{"compound": "RhPt2", "space_group": "I4/mmm", "system": "neutral Pt vacancy, supercell size: 27 atoms, chemical potential limit: Pt-rich", "method": "r2SCAN meta-GGA", "formation enthalpy [eV]": 0.94}
{"compound": "2H-WS2", "space_group": "P63/mmc", "system": "interstitial P, in the growth that favours it most", "method": "r2SCAN+rVV10 with HSE06 band edges", "defect formation energy at the valence band maximum (q = +1) [eV]": 3.95, "defect formation energy at the valence band maximum (q = 0) [eV]": 3.73, "defect formation energy at the valence band maximum (q = -1) [eV]": 3.83}
{"compound": "Ga2ZnGeO6", "space_group": "R3", "method": "HSE06 hybrid DFT", "remark": "without LO-TO splitting", "ω_max(Γ) [cm^-1]": 714}
{"compound": "Ru3Co2Rh3", "space_group": "Pmm2", "system": "at 7.5 GPa", "method": "BEEF-vdW", "remark": "doubtful", "average volume per atom [Å3/atom]": 13.0}
{"compound": "Mg4Pt5Sb4", "space_group": "R3m", "method": "r2SCAN meta-GGA", "DOS(EF) [per eV per atom]": 0.37}
{"compound": "Cd2Sn2AsSb3", "space_group": "C2", "method": "PET-OMAD-S (machine-learned potential)", "average volume per atom [Å3/atom]": 32.5}
{"compound": "Sr4GaBi", "space_group": "C2/c", "method": "HSE06 hybrid DFT", "remark": "doubtful: it includes the strain energy of another functional's geometry", "ΔHf [eV atom⁻¹]": -0.55}
{"compound": "cristobalite-like GeSe2", "space_group": "I-42d", "method": "HSE06 hybrid DFT", "theoretical bandgap energy [eV]": 2.37, "measured": "GeSe2 (amorphous): optical gap = 2.25 eV"}
{"compound": "Ga3AlN3As", "space_group": "Pm", "system": "-2.4% biaxial strain in the (001) plane", "method": "SevenNet-0 (machine-learned potential)", "remark": "doubtful: it relaxed to a cell whose proportions differ from the given one's by over 8%", "lowest zone-centre optic mode frequency (negative when imaginary) [cm^-1]": 68.29}
{"compound": "La6Ge3Se14", "space_group": "P3", "method": "r2SCAN+rVV10", "ΔHf [eV atom⁻¹]": -1.67}
{"compound": "Sr3N2 (strontium nitride)", "space_group": "P-3m1", "method": "HSE06 hybrid DFT", "remark": "without LO-TO splitting", "ω_max(Γ) [cm^-1]": 389}
{"compound": "CaPdP2O7", "space_group": "Imma", "method": "r2SCAN+SOC", "remark": "The undoped crystal's own electrons and holes change the coefficient by 10 μV/K or more up to 10¹⁸ per cm³ at 600 K and up to 10¹⁹ at 900 K, and the second set's often at heavier doping and lower temperature too. Those values hang on the gap, and on giving electrons and holes the same relaxation time. r2SCAN usually makes a gap too narrow. HSE06 gives these bands a gap of 2.38 eV", "undoped Seebeck coefficient at 600 K [uV/K]": 572, "undoped Seebeck coefficient at 900 K [uV/K]": 430}
{"compound": "NiSbBO5", "space_group": "C2/c", "method": "r2SCAN+U", "largest magnetic moment from the spin density integrated over an atomic sphere [μB]": 1.69}
{"compound": "Ti8C4N", "space_group": "R-3m", "method": "r2SCAN meta-GGA", "DOS(EF) [per eV per atom]": 0.39}
{"compound": "Zr4InC2Sb", "space_group": "P-6m2", "method": "r2SCAN meta-GGA", "remark": "metallic, and in good metals electrons carry most of the heat", "bulk modulus divided by modulus of rigidity": 1.79, "longitudinal sound velocity vL [km/s]": 5.69, "transverse acoustic velocity [km/s]": 3.22, "average sound velocity [km/s]": 3.58, "Debye temperature θD [K]": 405, "minimum lattice thermal conductivity [W/m·K]": 0.98}
{"compound": "Fe7InCN", "space_group": "P4/nmm", "method": "SCAN+rVV10", "electronic density of states near the Fermi level (within about 0.4 eV) [states/eV per atom]": 0.676, "spin polarization near EF [%]": -59.89, "maximum site-projected spin moment [μB]": 3.159}
{"compound": "Na4PaO5", "space_group": "I4/m", "method": "r2SCAN meta-GGA", "magnetization M [μ_B/atom]": 0.10}
{"compound": "CaIrO3F", "space_group": "P21/c", "method": "r2SCAN meta-GGA", "ΔHf [eV atom⁻¹]": -2.02}
{"compound": "Pd3InSn2", "space_group": "P21/m", "method": "r2SCAN meta-GGA", "colour parameter L*": 79, "CIELAB a*": 4, "b* value": -2, "CIELAB chroma C*": 4}
{"compound": "MgV3Ru4", "space_group": "P4/mmm", "method": "r2SCAN meta-GGA", "elastic modulus c11 [GPa]": 379, "elastic modulus c12 [GPa]": 138, "elastic modulus c13 [GPa]": 112, "elastic modulus c33 [GPa]": 308, "elastic modulus c44 [GPa]": 106, "elastic modulus c66 [GPa]": 111}
{"compound": "C13H7F4N", "space_group": "P21", "method": "r2SCAN+rVV10", "formation energy relative to the convex hull [meV/atom]": 361, "E_coh per atom [eV atom⁻¹]": 5.29, "crystal density [g/cm^3]": 1.68}
{"compound": "Ho2Se3", "space_group": "Fddd", "method": "r2SCAN+rVV10", "specific heat cv at 298 K [kJ/(kg K)]": 0.212}
{"compound": "Ac2ScVO6", "space_group": "P21/c", "method": "r2SCAN+U", "average volume per atom [Å3/atom]": 13.3}
{"compound": "hexagonal MoP(10-11)/zinc-blende BN(110) interface", "method": "r2SCAN+rVV10", "closest atomic contact across the interface [Å]": 1.85, "interfacial dipole [eV]": -1.25}